Calculated properties

TiNiRhGa intermetallic (space group F4̄3m, #216) by r2SCAN -> abs. cross section per particle volume (small sphere in water, 400–700 nm) 9.4 μm²/μm³, abs. cross section per particle volume (small sphere in water, 700–1350 nm) 5.1 μm²/μm³